Simulation summary

| crystal | symmetry | method | formation energy relative to the convex hull [meV per atom] | cohesive energy E_c [eV/atom] | density of states at the Fermi energy [per eV per atom] | γ_bare [mJ/(mol K²)] | ρ [g/cm^3] |
|---|---|---|---|---|---|---|---|
| Ag₄InGa | Cmcm, No. 63 | r²SCAN | 41 | 2.78 | 0.21 | 3.00 | 9.43 |